r2SCAN meta-GGA gives ScPSe [Pnma, orthorhombic] an unscreened plasma frequency of 0.47 eV, an RMS Fermi velocity of 2.10 ×10⁵ m/s, an interconnect figure of merit ρλ of 500 ×10⁻¹⁶ Ω m², a lowest free-carrier plasma energy of 0.30 eV, a plasma frequency along the direction where it is highest of 0.55 eV and a ρλ along the most favorable axis of 385 ×10⁻¹⁶ Ω m².

r2SCAN meta-GGA predicts that Cr₂MoV [Fm3̄m, cubic] has an unscreened plasma frequency of 5.63 eV, an RMS Fermi velocity of 6.13 ×10⁵ m/s, an interconnect figure of merit ρλ of 9.93 ×10⁻¹⁶ Ω m² and a spin polarization P of the electric current of -46 %.

r2SCAN meta-GGA predicts that Ir₃Cr [Pm3̄m, cubic] has an unscreened plasma frequency of 7.48 eV, an RMS Fermi velocity of 6.55 ×10⁵ m/s, an interconnect figure of merit ρλ of 6.19 ×10⁻¹⁶ Ω m² and a spin polarization P of the electric current of 45 %.

r2SCAN meta-GGA gives MgAuZn3 [P21/m] an unscreened plasma frequency of 6.00 eV, an RMS Fermi velocity of 8.39 ×10⁵ m/s, an interconnect figure of merit ρλ of 12.3 ×10⁻¹⁶ Ω m², a lowest free-carrier plasma energy of 5.58 eV, a plasma frequency along the direction where it is highest of 6.33 eV and a ρλ along the most favorable axis of 11.3 ×10⁻¹⁶ Ω m².

r2SCAN meta-GGA gives RhZrHf [P4/mmm, tetragonal] an unscreened plasma frequency of 3.98 eV, an RMS Fermi velocity of 4.06 ×10⁵ m/s, an interconnect figure of merit ρλ of 13.6 ×10⁻¹⁶ Ω m², a lowest free-carrier plasma energy of 3.50 eV, a plasma frequency along the direction where it is highest of 4.20 eV and a ρλ along the most favorable axis of 12.3 ×10⁻¹⁶ Ω m².

r²SCAN+rVV10 predicts that Tl₂Rb₂Te₃ [C2/m, monoclinic] has an unscreened plasma frequency of 0.34 eV, an RMS Fermi velocity of 3.13 ×10⁵ m/s, a lowest free-carrier plasma energy of 0.09 eV, a plasma frequency along the direction where it is highest of 0.54 eV and a ρλ along the most favorable axis of 706 ×10⁻¹⁶ Ω m².

r2SCAN meta-GGA predicts that V₂GeN [P6₃/mmc, hexagonal] has an unscreened plasma frequency of 3.44 eV, an RMS Fermi velocity of 3.74 ×10⁵ m/s, an interconnect figure of merit ρλ of 17.0 ×10⁻¹⁶ Ω m², a lowest free-carrier plasma energy of 2.79 eV, a plasma frequency along the direction where it is highest of 3.72 eV and a ρλ along the most favorable axis of 13.9 ×10⁻¹⁶ Ω m².

r2SCAN meta-GGA predicts that RuCr₃Nb₂ [P6₃/mmc, hexagonal] has an unscreened plasma frequency of 1.90 eV, an RMS Fermi velocity of 1.44 ×10⁵ m/s, an interconnect figure of merit ρλ of 21.2 ×10⁻¹⁶ Ω m², a lowest free-carrier plasma energy of 1.64 eV, a plasma frequency along the direction where it is highest of 2.34 eV and a ρλ along the most favorable axis of 15.0 ×10⁻¹⁶ Ω m².

r2SCAN meta-GGA gives Sn₂Mg₆Ba [P4/mmm, tetragonal] an unscreened plasma frequency of 4.33 eV, an RMS Fermi velocity of 8.44 ×10⁵ m/s, an interconnect figure of merit ρλ of 23.1 ×10⁻¹⁶ Ω m², a lowest free-carrier plasma energy of 4.10 eV, a plasma frequency along the direction where it is highest of 4.75 eV and a ρλ along the most favorable axis of 20.8 ×10⁻¹⁶ Ω m².

r2SCAN meta-GGA predicts that AlAg₅Pd₂ [Pbam, orthorhombic] has an unscreened plasma frequency of 5.23 eV, an RMS Fermi velocity of 7.79 ×10⁵ m/s, an interconnect figure of merit ρλ of 15.1 ×10⁻¹⁶ Ω m², a lowest free-carrier plasma energy of 4.55 eV, a plasma frequency along the direction where it is highest of 5.79 eV and a ρλ along the most favorable axis of 12.8 ×10⁻¹⁶ Ω m².

r2SCAN meta-GGA predicts that Ni₃La₃Si₂ [Pnma, orthorhombic] has an unscreened plasma frequency of 1.86 eV, an RMS Fermi velocity of 2.07 ×10⁵ m/s, an interconnect figure of merit ρλ of 31.9 ×10⁻¹⁶ Ω m², a lowest free-carrier plasma energy of 1.75 eV, a plasma frequency along the direction where it is highest of 2.03 eV and a ρλ along the most favorable axis of 29.6 ×10⁻¹⁶ Ω m².

r²SCAN+rVV10 gives polonium (Po) [Pm3̄m, cubic] an unscreened plasma frequency of 11.02 eV, an RMS Fermi velocity of 17.4 ×10⁵ m/s and an interconnect figure of merit ρλ of 7.08 ×10⁻¹⁶ Ω m².

r2SCAN meta-GGA predicts that Au₂Ag₂Pt [P1̄, triclinic] has an unscreened plasma frequency of 5.80 eV, an RMS Fermi velocity of 8.86 ×10⁵ m/s, an interconnect figure of merit ρλ of 13.6 ×10⁻¹⁶ Ω m², a lowest free-carrier plasma energy of 5.03 eV, a plasma frequency along the direction where it is highest of 6.38 eV and a ρλ along the most favorable axis of 11.5 ×10⁻¹⁶ Ω m².

r2SCAN meta-GGA gives Cr₂V₂C₃ [C2/m, monoclinic] an unscreened plasma frequency of 2.64 eV, an RMS Fermi velocity of 1.95 ×10⁵ m/s, an interconnect figure of merit ρλ of 15.6 ×10⁻¹⁶ Ω m², a lowest free-carrier plasma energy of 2.07 eV, a plasma frequency along the direction where it is highest of 3.07 eV and a ρλ along the most favorable axis of 12.0 ×10⁻¹⁶ Ω m².

r2SCAN meta-GGA gives Mo₃V₂Ta₂ [C2/m, monoclinic] an unscreened plasma frequency of 5.76 eV, an RMS Fermi velocity of 4.89 ×10⁵ m/s, an interconnect figure of merit ρλ of 8.00 ×10⁻¹⁶ Ω m², a lowest free-carrier plasma energy of 5.31 eV, a plasma frequency along the direction where it is highest of 6.39 eV and a ρλ along the most favorable axis of 6.63 ×10⁻¹⁶ Ω m².

r2SCAN meta-GGA gives Zn₂AgCa₆ [Immm, orthorhombic] an unscreened plasma frequency of 2.47 eV, an RMS Fermi velocity of 3.12 ×10⁵ m/s, an interconnect figure of merit ρλ of 28.0 ×10⁻¹⁶ Ω m², a lowest free-carrier plasma energy of 2.17 eV, a plasma frequency along the direction where it is highest of 2.86 eV and a ρλ along the most favorable axis of 23.6 ×10⁻¹⁶ Ω m².

r2SCAN meta-GGA gives PtHfCa [P4/nmm, tetragonal] an unscreened plasma frequency of 3.55 eV, an RMS Fermi velocity of 4.03 ×10⁵ m/s, an interconnect figure of merit ρλ of 17.3 ×10⁻¹⁶ Ω m², a lowest free-carrier plasma energy of 2.09 eV, a plasma frequency along the direction where it is highest of 4.09 eV and a ρλ along the most favorable axis of 13.1 ×10⁻¹⁶ Ω m².

r2SCAN meta-GGA predicts that Ru₂CaGeN [Cmcm, orthorhombic] has an unscreened plasma frequency of 3.56 eV, an RMS Fermi velocity of 3.79 ×10⁵ m/s, an interconnect figure of merit ρλ of 15.7 ×10⁻¹⁶ Ω m², a lowest free-carrier plasma energy of 3.29 eV, a plasma frequency along the direction where it is highest of 3.91 eV and a ρλ along the most favorable axis of 12.8 ×10⁻¹⁶ Ω m².

r2SCAN meta-GGA gives Ga₃ZnY₃ [C2/m, monoclinic] an unscreened plasma frequency of 2.48 eV, an RMS Fermi velocity of 3.55 ×10⁵ m/s, an interconnect figure of merit ρλ of 30.3 ×10⁻¹⁶ Ω m², a lowest free-carrier plasma energy of 2.13 eV, a plasma frequency along the direction where it is highest of 2.80 eV and a ρλ along the most favorable axis of 24.4 ×10⁻¹⁶ Ω m².

r2SCAN meta-GGA predicts that IrSr₂Ge₂ [C2/m, monoclinic] has an unscreened plasma frequency of 2.77 eV, an RMS Fermi velocity of 3.69 ×10⁵ m/s, an interconnect figure of merit ρλ of 26.2 ×10⁻¹⁶ Ω m², a lowest free-carrier plasma energy of 1.66 eV, a plasma frequency along the direction where it is highest of 4.13 eV and a ρλ along the most favorable axis of 12.7 ×10⁻¹⁶ Ω m².

r2SCAN meta-GGA gives CoGdSi₃ [I4mm, tetragonal] an unscreened plasma frequency of 3.42 eV, an RMS Fermi velocity of 4.91 ×10⁵ m/s, an interconnect figure of merit ρλ of 22.5 ×10⁻¹⁶ Ω m², a lowest free-carrier plasma energy of 2.62 eV, a plasma frequency along the direction where it is highest of 3.76 eV and a ρλ along the most favorable axis of 19.5 ×10⁻¹⁶ Ω m².

r2SCAN meta-GGA gives Ba14Rh3Ag6 [P3m1] an unscreened plasma frequency of 1.30 eV, an RMS Fermi velocity of 1.97 ×10⁵ m/s, an interconnect figure of merit ρλ of 63.0 ×10⁻¹⁶ Ω m², a lowest free-carrier plasma energy of 1.09 eV, a plasma frequency along the direction where it is highest of 1.39 eV and a ρλ along the most favorable axis of 56.8 ×10⁻¹⁶ Ω m².

r2SCAN meta-GGA predicts that NbCuSe₂ [P6₃mc, hexagonal] has an unscreened plasma frequency of 0.40 eV, an RMS Fermi velocity of 2.05 ×10⁵ m/s, an interconnect figure of merit ρλ of 646 ×10⁻¹⁶ Ω m², a lowest free-carrier plasma energy of 0.39 eV, a plasma frequency along the direction where it is highest of 0.43 eV and a ρλ along the most favorable axis of 580 ×10⁻¹⁶ Ω m².

r²SCAN+rVV10 predicts that Bi₄La₅As [I4/mmm, tetragonal] has an unscreened plasma frequency of 0.90 eV, an RMS Fermi velocity of 3.68 ×10⁵ m/s, an interconnect figure of merit ρλ of 247 ×10⁻¹⁶ Ω m², a lowest free-carrier plasma energy of 0.84 eV, a plasma frequency along the direction where it is highest of 0.99 eV and a ρλ along the most favorable axis of 227 ×10⁻¹⁶ Ω m².

r2SCAN meta-GGA gives Mg2Pd5Al [Pbam] an unscreened plasma frequency of 4.48 eV, an RMS Fermi velocity of 7.63 ×10⁵ m/s, an interconnect figure of merit ρλ of 19.4 ×10⁻¹⁶ Ω m², a lowest free-carrier plasma energy of 4.26 eV, a plasma frequency along the direction where it is highest of 4.61 eV and a ρλ along the most favorable axis of 18.7 ×10⁻¹⁶ Ω m².

r2SCAN meta-GGA predicts that Al₁₃Fe₃ [R3c, rhombohedral] has an unscreened plasma frequency of 1.94 eV, an RMS Fermi velocity of 2.17 ×10⁵ m/s, an interconnect figure of merit ρλ of 32.7 ×10⁻¹⁶ Ω m², a lowest free-carrier plasma energy of 1.67 eV, a plasma frequency along the direction where it is highest of 2.40 eV and a ρλ along the most favorable axis of 22.2 ×10⁻¹⁶ Ω m².

r2SCAN meta-GGA gives CrTiSe3 [P21/m] an unscreened plasma frequency of 0.96 eV, an RMS Fermi velocity of 2.05 ×10⁵ m/s, an interconnect figure of merit ρλ of 117 ×10⁻¹⁶ Ω m², a lowest free-carrier plasma energy of 0.59 eV, a plasma frequency along the direction where it is highest of 1.26 eV and a ρλ along the most favorable axis of 74.0 ×10⁻¹⁶ Ω m².

r2SCAN meta-GGA gives Ga₂Pd₂MgSc [P3̄m1, trigonal] an unscreened plasma frequency of 6.18 eV, an RMS Fermi velocity of 7.43 ×10⁵ m/s, an interconnect figure of merit ρλ of 9.90 ×10⁻¹⁶ Ω m², a lowest free-carrier plasma energy of 6.17 eV, a plasma frequency along the direction where it is highest of 6.20 eV and a ρλ along the most favorable axis of 9.76 ×10⁻¹⁶ Ω m².

r2SCAN meta-GGA gives Cu₂Mg₃Ca₄ [C2/m, monoclinic] an unscreened plasma frequency of 3.94 eV, an RMS Fermi velocity of 5.09 ×10⁵ m/s, an interconnect figure of merit ρλ of 17.4 ×10⁻¹⁶ Ω m², a lowest free-carrier plasma energy of 3.32 eV, a plasma frequency along the direction where it is highest of 4.28 eV and a ρλ along the most favorable axis of 15.2 ×10⁻¹⁶ Ω m².

r2SCAN meta-GGA gives AgNiSrGe₂ [I4̄m2, tetragonal] an unscreened plasma frequency of 4.87 eV, an RMS Fermi velocity of 5.46 ×10⁵ m/s, an interconnect figure of merit ρλ of 12.5 ×10⁻¹⁶ Ω m², a lowest free-carrier plasma energy of 4.59 eV, a plasma frequency along the direction where it is highest of 5.38 eV and a ρλ along the most favorable axis of 11.4 ×10⁻¹⁶ Ω m².

r2SCAN meta-GGA gives Ga₁₃Mg₂ [R3̄m, rhombohedral] an unscreened plasma frequency of 4.62 eV, an RMS Fermi velocity of 6.38 ×10⁵ m/s, an interconnect figure of merit ρλ of 16.1 ×10⁻¹⁶ Ω m², a lowest free-carrier plasma energy of 3.83 eV, a plasma frequency along the direction where it is highest of 4.97 eV and a ρλ along the most favorable axis of 14.2 ×10⁻¹⁶ Ω m².

r2SCAN meta-GGA gives RuCo₂Zr₃ [Cmmm, orthorhombic] an unscreened plasma frequency of 4.51 eV, an RMS Fermi velocity of 5.08 ×10⁵ m/s, an interconnect figure of merit ρλ of 13.0 ×10⁻¹⁶ Ω m², a lowest free-carrier plasma energy of 4.00 eV, a plasma frequency along the direction where it is highest of 4.75 eV and a ρλ along the most favorable axis of 11.7 ×10⁻¹⁶ Ω m².